Simulation summary

Within r2SCAN, BaCaGe4Se10 (P1) is found to have a cell volume of 449.2 Å³ and a number of formula units Z of 1.
copper(II) tantalate (#136) was studied in r2SCAN, where its cell volume V (Z = 2) equals 205.9 Å³ and its volume per atom equals 11.44 Å³.
Within PBEsol, Rh6Cu3Sn2Si (#71) is found to have a volume of the conventional unit cell of 328.8 Å³ and a number of atoms in the cell of 24.
Within MACE-MPA-0+D3(BJ) (machine-learned potential), HfGeO4 (Pmn21) is found to have a unit-cell volume of 132.2 Å³, a number of atoms in the cell of 12 and a volume per atom of 11.02 Å³.